Crystal  Space group  System  Theory  Remark  Result
WNb2TiN4  Pmm2, orthorhombic  -  HSE06  -  formation energy -1.13 eV atom⁻¹
Zn3CdSe3Te  Pmm2, orthorhombic  +2.4% uniaxial strain along [010], other dimensions held  PBEsol  -  frequency of the lowest Γ-point optical mode (negative values denote imaginary frequencies) 45.77 cm^-1
Au3K2CsAs2  R-3m, rhombohedral  -  r2SCAN+rVV10  -  volume per atom 28.1 A^3/atom
Y4PtAsS2  P2/m  -  r2SCAN  -  σ_abs/V for a small spherical nanoparticle in water at λ = 400–700 nm 14 μm²/μm³; σ_abs/V for a small spherical nanoparticle in water at λ = 700–1350 nm 15 μm²/μm³
rhombohedral ScCuO2  -  -  r2SCAN  -  median optical transition energy 6.239 eV
InAlGa2P4  Pmm2  -  PBEsol+D3(BJ)  -  calculated bandgap energy 1.34 eV
ordered Cd0.8Zn0.2S  R3m, rhombohedral  F_S defect, site 3a at 0 0 0.65  HSE06  further charges may be stable  (+1/-1) thermodynamic transition level above the valence band edge 2.16 eV; (+1/-1) thermodynamic transition level below the conduction band edge 0.03 eV
TlFeP2O8  C2/m, monoclinic  -  r2SCAN+U  -  effective mass of holes at 18° to the bc-plane normal 1.4 m₀; hole effective mass at 18° from the c axis 1.9 m₀; hole effective mass along b 2.9 m₀